Computed values

formula, symmetry, theory, result
FePd5As, P4/mmm, r2SCAN, worst-axis ρ_0λ 46.8 ×10⁻¹⁶ Ω m²
Ca2MgAu7, P-4m2, r2SCAN, worst-axis ρ_0λ 19.4 ×10⁻¹⁶ Ω m²
Ba2PtZn6Al, R-3m, r2SCAN, worst-axis ρ_0λ 27.0 ×10⁻¹⁶ Ω m²
Sr2Cu4GeSi3, P-4m2, r2SCAN, worst-axis ρ_0λ 19.4 ×10⁻¹⁶ Ω m²
Y2CuB2, Cmmm, r2SCAN, worst-axis ρ_0λ 15.7 ×10⁻¹⁶ Ω m²; charge-current spin polarization P_j 3 %
LaPdAgSn2, I-4m2, r2SCAN, worst-axis ρ_0λ 19.1 ×10⁻¹⁶ Ω m²
La8As3PS4, R-3m, r2SCAN+rVV10, worst-axis ρ_0λ 22.9 ×10⁻¹⁶ Ω m²
BaPt2Ge2, C2/m, r2SCAN, worst-axis ρ_0λ 32.3 ×10⁻¹⁶ Ω m²
SrHfSb2, R-3m, r2SCAN+rVV10, worst-axis ρ_0λ 78.0 ×10⁻¹⁶ Ω m²
YWFe6Co5, Imm2, r2SCAN, worst-axis ρ_0λ 34.7 ×10⁻¹⁶ Ω m²; charge-current spin polarization P_j 28 %
CoTaTe5, Cmcm, r2SCAN+rVV10, worst-axis ρ_0λ 53.8 ×10⁻¹⁶ Ω m²
BaPd6In4, P-6m2, r2SCAN, worst-axis ρ_0λ 20.9 ×10⁻¹⁶ Ω m²
MgW4O12, P1, r2SCAN+U, worst-axis ρ_0λ 73.9 ×10⁻¹⁶ Ω m²; charge-current spin polarization P_j 35 %
Pt3AlO8, R-3m, r2SCAN+rVV10, worst-axis ρ_0λ 229 ×10⁻¹⁶ Ω m²; charge-current spin polarization P_j -96 %
MnB, Cmcm, r2SCAN, worst-axis ρ_0λ 20.2 ×10⁻¹⁶ Ω m²; charge-current spin polarization P_j 25 %
CrFe3, Immm, r2SCAN, worst-axis ρ_0λ 13.7 ×10⁻¹⁶ Ω m²; charge-current spin polarization P_j -8 %
GdNi2Hg, Pmma, r2SCAN, worst-axis ρ_0λ 18.3 ×10⁻¹⁶ Ω m²
YTa2Ru2, I4/mmm, r2SCAN, worst-axis ρ_0λ 17.1 ×10⁻¹⁶ Ω m²
Ca8Rh3Au2, Cmmm, r2SCAN, worst-axis ρ_0λ 63.7 ×10⁻¹⁶ Ω m²
HfMnRhPt, I-4m2, r2SCAN, worst-axis ρ_0λ 35.3 ×10⁻¹⁶ Ω m²; charge-current spin polarization P_j 1 %
Ca2UPuN4, P2/m, r2SCAN, worst-axis ρ_0λ 143 ×10⁻¹⁶ Ω m²; charge-current spin polarization P_j 100 %
Li4MgCd3, P-4m2, r2SCAN, worst-axis ρ_0λ 12.5 ×10⁻¹⁶ Ω m²
Cu3Ag3Zn2, Amm2, r2SCAN, worst-axis ρ_0λ 11.1 ×10⁻¹⁶ Ω m²
Nb2Mn3Pt, R-3m, r2SCAN, worst-axis ρ_0λ 23.9 ×10⁻¹⁶ Ω m²